HSE06+BSE run on Cs2ClBr (P4/mmm, #123) finished: binding energy of the lowest direct exciton = 0.923 eV, energy of the lowest bright exciton = 4.728 eV, refractive index at 589 nm with excitons = 1.746
r2SCAN+rVV10 run on C8H8Cl2N4Zn (Ccce, #68) finished: vibrational free energy (50 K) = 191 meV/atom, vibrational free energy (100 K) = 189 meV/atom, vibrational free energy (200 K) = 183 meV/atom, vibrational free energy (298 K) = 172 meV/atom, vibrational free energy (600 K) = 117 meV/atom, vibrational free energy (1000 K) = 6 meV/atom
r2SCAN run on Ba2Ga3Sn (Pmm2, #25) finished: elastic constant (C11) = 101 GPa, elastic constant (C12) = 15.8 GPa, elastic constant (C13) = 21.6 GPa, elastic constant (C22) = 73.5 GPa, elastic constant (C23) = 16.2 GPa, elastic constant (C33) = 100 GPa
HSE06 run on α-yttrium dicarbide, ε_biax = +2% in the (001) plane, all other strains zero finished: density of states within about 0.2 eV of the Fermi level = 0.229 states/eV per atom, mean Fermi velocity = 10.44 10⁵ m/s, energy relative to the unstrained cell = 8.512 meV/atom, mean in-plane stress, positive in tension = 4.736 GPa
PBEsol run on LaY3Lu4O12 (Pm) finished: formation energy = -3.58 eV per atom
r2SCAN+U run on Pu2Te4O11Cl2 (P-1, #2) finished: electrons per atom (filled shells, Te 5p) = 1.9, band centre from the valence band top (filled shells, Te 5p) = -4.18 eV, electrons per atom (filled shells, Cl 3p) = 5.6, band centre from the valence band top (filled shells, Cl 3p) = -1.04 eV, electrons per atom (filled shells, O 2p) = 4.9, band centre from the valence band top (filled shells, O 2p) = -2.64 eV
r2SCAN run on ScMgPdIn (F-43m, #216) finished: calculated band gap = 0.00 eV
r2SCAN run on Sr6Ag5Zn (Cmmm) finished: shear modulus = 15.2 GPa, Young's modulus = 39.1 GPa, Poisson ratio = 0.29, density = 5.29 g/cm³, hydrostatic bulk modulus = 30.9 GPa, universal anisotropy index = 0.05
r2SCAN run on Zr2Ti3Ru (R-3m, #166) finished: states at the Fermi level = 1.08 per eV per atom
r2SCAN run on cubic barium tin oxide (Pm-3m, #221), T/K = 600 finished: frequency below which heat is carried (50%) = 90 cm-1, frequency below which heat is carried (90%) = 288 cm-1
MS-PBEl run on NiInSn (F-43m) finished: formation energy = -0.23 eV per atom
r2SCAN shifted to the HSE06 gap run on K2Be2SnF8 (R-3m, #166) finished: refractive index at 589 nm (across c) = 1.58, refractive index at 589 nm (along c) = 1.57
r2SCAN+rVV10 run on C2H8Cl2CoN4S2 (Cc, #9) finished: electrons per atom (filled shells, Co 3d) = 7.4, band centre from the valence band top (filled shells, Co 3d) = -2.29 eV, electrons per atom (filled shells, C 2p) = 1.9, band centre from the valence band top (filled shells, C 2p) = -6.79 eV, electrons per atom (filled shells, N 2p) = 4.1, band centre from the valence band top (filled shells, N 2p) = -6.60 eV
SevenNet-0+D3(BJ) (machine-learned potential) run on CdAl2SnO6 (P-3m1, #164) (remark: without LO-TO splitting) finished: highest zone-center phonon = 863 cm⁻¹
r2SCAN+U run on Ba3InPu2O9 (P1, #1) finished: largest spin moment within a sphere = 3.44 μB
PBEsol run on Y2MnS4 (Cmc2_1, #36), ↑↓↑↓ spin stacking of (001) planes finished: density = 4.181 g/cm³, mean distance to the nearest neighbour = 2.568 Å; vs experiment: Y2MnS4 (Y2MnS4 type, Cmc21): density = 3.94 g/cm³